Computed values

K3Ag2Cl6 (I4/mmm)
functional: r²SCAN+rVV10
daylight through a 10 nm film: 91 %
width of hyperbolic range: 1.09 eV
mean interband ε2 from 800 to 2500 nm: 0.68

La4PtSe2S (P2/m)
functional: r²SCAN+rVV10
daylight through a 10 nm film: 73 %
width of hyperbolic range: 0.00 eV
mean interband ε2 from 800 to 2500 nm: 18

ordered Hf0.375Zr0.625N (R-3m)
functional: DFT (r2SCAN)
daylight through a 10 nm film: 63 %
width of hyperbolic range: 0.00 eV
mean interband ε2 from 800 to 2500 nm: 16